Simulation summary

LDA predicts that Ga6NPAs4 [Pm, No. 6] has a mean atomic volume of 19.6 Å³/atom. r2SCAN predicts that BaCaCdO3 [Cmcm, No. 63] has a mean atomic volume of 17.6 Å³/atom. HISS gives stannite Ag2CoSnS4 (-0.8% biaxial strain in the (100) plane) a mean atomic volume of 22.8 Å³/atom. r2SCAN+U predicts that Li4NiSb2O8 [P21/c, No. 14] has a mean atomic volume of 12.8 Å³/atom. r2SCAN predicts that MnPd6Tl [I4mm, No. 107] has a mean atomic volume of 15.7 Å³/atom. HSE06+D3 gives CsSiBr3 [R3m, No. 160] a mean atomic volume of 33.6 Å³/atom. r2SCAN+rVV10 gives C24H26Cl2N4O12 [P2/c, No. 13] a mean atomic volume of 9.4 Å³/atom. PET-MAD-S 1.6 (machine-learned potential) gives Ag2Zn2AlGaTe6 [P1] a mean atomic volume of 30.1 Å³/atom. HSE06 predicts that Ag2ZnPtO4 [P2/m, No. 10] has a mean atomic volume of 13.0 Å³/atom. r2SCAN predicts that SrMn7N10 [Pc, No. 7] has a mean atomic volume of 13.5 Å³/atom. r2SCAN+rVV10 predicts that NbVN [P4/nmm, No. 129] has a mean atomic volume of 11.8 Å³/atom. r2SCAN gives FrLiZnPo2 [I-4m2] a mean atomic volume of 34.8 Å³/atom. optPBE-vdW gives Ta3NbAs4O4 [P1, No. 1] a mean atomic volume of 16.1 Å³/atom. r2SCAN predicts that K2Ba(O2)2 [I4/mmm] has a mean atomic volume of 24.9 Å³/atom. r2SCAN gives LaFe2Al10 [Cmcm, No. 63] a mean atomic volume of 15.9 Å³/atom. r2SCAN gives Sr2PtScO6 [C2/m, No. 12] a mean atomic volume of 12.8 Å³/atom.